Simulation summary

Compound & Space group & Functional & Elastic constant (C11) [GPa] & Elastic constant (C12) [GPa] & Elastic constant (C13) [GPa] & Elastic constant (C33) [GPa] & Elastic constant (C44) [GPa] & Elastic constant (C14) [GPa] \\
\hline
rhombohedral rubidium hexahydroxostannate (Rb$_{2}$Sn(OH)$_{6}$) & R$\bar{3}$ & r2SCAN & 48.1 & 18.6 & 27.4 & 44.8 & 19.9 & 8.2 \\